Computed values

Ti2RuGa2 [P4/mbm] / r2SCAN / field gradient Vzz (Ti): -2.21 ×10²¹ V/m² / field gradient's asymmetry (Ti): 0.02 / quadrupole coupling size (Ti): 13.2 MHz / highest NQR line (Ti): 2.83 MHz / field gradient Vzz (Ru): 10.7 ×10²¹ V/m² / field gradient's asymmetry (Ru): 0.00
LaNb<sub>6</sub>Sn<sub>5</sub> [R-3m] / r2SCAN / field gradient Vzz (La): -4.26 ×10²¹ V/m² / field gradient's asymmetry (La): 0.00 / quadrupole coupling size (La): 21.2 MHz / highest NQR line (La): 4.55 MHz
LaNiTeO6 [C2] / r²SCAN+U / field gradient Vzz (La): -13.5 ×10²¹ V/m² / field gradient's asymmetry (La): 0.21 / quadrupole coupling size (La): 67.0 MHz / highest NQR line (La): 14.3 MHz / field gradient Vzz (Ni): -6.49 ×10²¹ V/m² / field gradient's asymmetry (Ni): 0.09
AlTaCl<sub>8</sub> [Cmcm] / r²SCAN+rVV10 / field gradient Vzz (Al): 2.62 ×10²¹ V/m² / field gradient's asymmetry (Al): 0.98 / quadrupole coupling size (Al): 9.29 MHz / highest NQR line (Al): 2.46 MHz / field gradient Vzz (Ta): -24.7 ×10²¹ V/m² / field gradient's asymmetry (Ta): 0.50
La<sub>2</sub>NiTiS<sub>5</sub> [Cmc2<sub>1</sub>] / r2SCAN / field gradient Vzz (Ni): -2.82 ×10²¹ V/m² / field gradient's asymmetry (Ni): 0.84 / quadrupole coupling size (Ni): 11.0 MHz / highest NQR line (Ni): 6.13 MHz / field gradient Vzz (Ti): -4.11 ×10²¹ V/m² / field gradient's asymmetry (Ti): 0.83
Zr<sub>6</sub>C<sub>3</sub>O<sub>2</sub> [C2/m] / r2SCAN / field gradient Vzz (O): -0.51 ×10²¹ V/m² / field gradient's asymmetry (O): 0.29 / quadrupole coupling size (O): 0.316 MHz / highest NQR line (O): 0.093 MHz
BaAu4Al8Si [P4mm] / r2SCAN / field gradient Vzz (Ba): 9.44 ×10²¹ V/m² / field gradient's asymmetry (Ba): 0.00 / quadrupole coupling size (Ba): 53.9 MHz / highest NQR line (Ba): 26.9 MHz
Y<sub>2</sub>ScMg [P4/mmm] / r2SCAN / field gradient Vzz (Mg): -0.43 ×10²¹ V/m² / field gradient's asymmetry (Mg): 0.00 / quadrupole coupling size (Mg): 2.07 MHz / highest NQR line (Mg): 0.622 MHz